[r2SCAN+U] RaCoTeO6 [C2]: field gradient Vzz (Te) = 5.05 ×10²¹ V/m², field gradient's asymmetry (Te) = 0.17
[r²SCAN] ScNi2Si2 [I4/mmm]: field gradient Vzz (Sc) = 0.31 ×10²¹ V/m², field gradient's asymmetry (Sc) = 0.00, quadrupole coupling size (Sc) = 1.65 MHz, highest NQR line (Sc) = 0.353 MHz, field gradient Vzz (Ni) = 0.40 ×10²¹ V/m², field gradient's asymmetry (Ni) = 0.00
[r²SCAN] La3BiSn4O14 [R-3m]: field gradient Vzz (La) = -13.6 ×10²¹ V/m², field gradient's asymmetry (La) = 0.07, quadrupole coupling size (La) = 67.6 MHz, highest NQR line (La) = 14.5 MHz, field gradient Vzz (Bi) = -26.1 ×10²¹ V/m², field gradient's asymmetry (Bi) = 0.00
[r2SCAN+rVV10] Cs4CaCd3Cl12 [Im-3m]: field gradient Vzz (Cs) = 0.85 ×10²¹ V/m², field gradient's asymmetry (Cs) = 0.00, quadrupole coupling size (Cs) = 0.071 MHz, highest NQR line (Cs) = 0.015 MHz, field gradient Vzz (Ca) = 0.00 ×10²¹ V/m², field gradient Vzz (Cd) = -1.99 ×10²¹ V/m²